Computed values

Task: estimate the r2SCAN result for Li$_{2}$PbTa$_{2}$O$_{7}$ (space group I4/mmm).
Answer: cell volume V (24 atoms) 285.1 Å³

Task: estimate the r2SCAN result for LiAgInF$_{5}$ (space group C2/c).
Answer: conventional cell volume 454.4 Å³ and number of atoms in the cell 32

Task: estimate the r2SCAN result for Cu$_{3}$VTe$_{3}$Se (space group R3m).
Answer: conventional cell volume (hexagonal axes) 592.8 Å³, number of atoms in the cell 24 and volume per atom 24.70 Å³

Task: estimate the r2SCAN result for TaSi$_{2}$ (space group I4/mmm).
Answer: cell volume V 87.17 Å³ and number of atoms in the cell 6

Q: What does rev-vdW-DF2 give for KH$_{2}$I (space group P2$_{1}$/m)?
A: The cell volume (Z = 2) is 245.1 Å³ and the volume per atom is 30.64 Å³.

Q: What does PBEsol give for Ge$_{4}$SeTe$_{3}$ (space group Cmmm)?
A: The unit cell volume (16 atoms) is 394.8 Å³.

Task: estimate the HSE06 result for Ba$_{5}$P$_{4}$ (space group Cmce).
Answer: unit cell volume 1177 Å³ and number of formula units Z 4

Q: What does r2SCAN give for RuPdGa$_{2}$ (space group P4/mmm)?
A: The cell volume V (4 atoms) is 55.72 Å³.

Q: What does r2SCAN+rVV10 give for AgMg2InSe4 (space group Pmn21)?
A: The unit cell volume is 429.4 Å³, the number of formula units Z is 2 and the volume per atom is 26.84 Å³.

Task: estimate the rSCAN result for PtAg$_{3}$ (space group P2/m).
Answer: cell volume 66.96 Å³ and number of formula units Z 1

Q: What does LAK give for CaWO4 (space group I41/a)?
A: The unit-cell volume is 316.8 Å³ and the number of atoms in the cell is 24.

Q: What does MACE-MPA-0 (machine-learned potential) give for PdCo$_{2}$Ge$_{2}$ (space group P4/mbm)?
A: The volume of the unit cell is 127.9 Å³ and the number of formula units Z is 2.

Q: What does HSE06 give for NaBiMgIrO6 (space group R3)?
A: The conventional cell volume (hexagonal axes) is 359.1 Å³, the number of atoms in the cell is 30 and the volume per atom is 11.97 Å³.

Q: What does HSE06 give for K$_{4}$ZnW$_{3}$O$_{12}$ (space group P2$_{1}$2$_{1}$2$_{1}$)?
A: The unit cell volume is 1672 Å³ and the number of atoms in the cell is 80.

Task: estimate the MACE-MPA-0 (machine-learned potential) result for LaPd$_{2}$Rh$_{2}$Hg (space group Imm2).
Answer: unit cell volume (Z = 2) 226.5 Å³

Task: estimate the OFR2 result for CdSe (space group P42/mnm).
Answer: conventional cell volume 237.8 Å³ and number of formula units Z 4

Q: What does AM05 give for Cu6SnGe (space group Pmm2)?
A: The cell volume V is 104.1 Å³ and the number of atoms in the cell is 8.

Q: What does PBE give for BeI$_{2}$ (space group I4$_{1}$/acd) (remark: it relaxed far from the starting structure)?
A: The conventional cell volume is 3726 Å³ and the number of atoms in the cell is 96.

Task: estimate the MS-PBEl result for rocksalt YSb.
Answer: unit cell volume 238.9 Å³ and number of formula units Z 4

Task: estimate the r2SCAN result for La6Ga2Ge (space group Immm).
Answer: unit cell volume (Z = 4) 1121 Å³

Q: What does r2SCAN give for YAsTe (space group Pnma)?
A: The unit-cell volume is 305.5 Å³ and the number of atoms in the cell is 12.

Task: estimate the PBEsol result for Ba$_{3}$Sr$_{4}$O$_{7}$ (space group Immm).
Answer: cell volume V 518.2 Å³, number of atoms in the cell 28 and volume per atom 18.51 Å³

Q: What does r2SCAN give for LiGaS2 (space group Pna21)?
A: The volume of the unit cell (Z = 4) is 321.3 Å³.

Task: estimate the PBEsol result for rutile VO$_{2}$.
Answer: cell volume V (6 atoms) 57.77 Å³